Computed values

Y2Ca3C10 (Immm); r2SCAN, for the best-conducting or the mean polarisation; threshold energy for interband transitions to give ε″ = 1 (most conductive or averaged polarisation) 3.32 eV; lowest plasmon excitation energy (polarization-averaged or polarized along the best-conducting direction) 2.08 eV